Computed values

Compound	Symmetry	Case	Method	Result
In₂Ti₂O₇	C2/m, #12	-1% equibiaxial strain in (001)	MACE-MPA-0 (machine-learned potential)	lowest optical phonon frequency at Γ (imaginary shown as negative) 106.7 cm^-1
Hg4CdSe4Te	Imm2	on the lattice of Hg4ZnSe4Te	MACE-MPA-0 (machine-learned potential)	lowest optical phonon frequency at Γ (imaginary shown as negative) 11.44 cm^-1
Hg₂SnGeAs₄	I-42m, #121	-	LDA	lowest optical phonon frequency at Γ (imaginary shown as negative) 19.54 cm^-1
Pb₄CdSTe₄	R-3m, #166	ε_[1-100] = +1%, uniaxial	PBEsol	lowest optical phonon frequency at Γ (imaginary shown as negative) 31.65 cm^-1
As₄Se₃	R-3m, #166	ε_[1-100] = +1.5%, uniaxial	r2SCAN+D3(BJ)	lowest optical phonon frequency at Γ (imaginary shown as negative) 21.13 cm^-1
Fe₄CoPdAu₂	I4/mmm, #139	-	PET-OMat-S (machine-learned potential)	lowest optical phonon frequency at Γ (imaginary shown as negative) 59.47 cm^-1
TiSi₅C₆	P3m1, #156	-	r2SCAN	lowest optical phonon frequency at Γ (imaginary shown as negative) 94.14 cm^-1; mean phonon thermal conductivity κ_ph at a temperature of 300 K 143.3 W m-1 K-1; κ_L perpendicular to c at 300 K 194.1 W m-1 K-1; isotopically pure lattice thermal conductivity κ_pure at 300 K, averaged over x, y and z 162.2 W m-1 K-1
Hf6N2O	P-31m	-	HISS	lowest optical phonon frequency at Γ (imaginary shown as negative) 112.3 cm^-1
ScIr₂Ga	Fm-3m, #225	+2% equibiaxial strain in (110)	PBEsol	lowest optical phonon frequency at Γ (imaginary shown as negative) 142.3 cm^-1
V2Co3Ni	Cmmm	at 2.5 GPa	HSE06	lowest optical phonon frequency at Γ (imaginary shown as negative) 109.2 cm^-1
TiMo7	Cmmm	-	PET-OMAD-S (machine-learned potential)	lowest optical phonon frequency at Γ (imaginary shown as negative) 171.9 cm^-1
Na₂K	P6₃/mmc, #194	-	PET-OMAD-S (machine-learned potential)	lowest optical phonon frequency at Γ (imaginary shown as negative) 32.28 cm^-1
Cd₆SSe₄Te	P3m1, #156	-	PET-MAD-S 1.6 (machine-learned potential)	lowest optical phonon frequency at Γ (imaginary shown as negative) 21.59 cm^-1; mean phonon thermal conductivity κ_ph at a temperature of 300 K 3.674 W m-1 K-1; κ_L perpendicular to c at 300 K 3.648 W m-1 K-1; lattice thermal conductivity parallel to c (300 K) 3.726 W m-1 K-1; isotopically pure lattice thermal conductivity κ_pure at 300 K, averaged over x, y and z 3.732 W m-1 K-1
Al₃PAs₂	P3m1, #156	-	r2SCAN	lowest optical phonon frequency at Γ (imaginary shown as negative) 49.57 cm^-1
ilmenite-type MnNiO₃	-	under biaxial strain of -3% in the (0001) plane, other dimensions fixed	PBEsol	lowest optical phonon frequency at Γ (imaginary shown as negative) 217.5 cm^-1
ordered Cs₀.₄Li₀.₆At	C2/m, #12	+1.2% equibiaxial strain in (100)	PBEsol	lowest optical phonon frequency at Γ (imaginary shown as negative) 22.02 cm^-1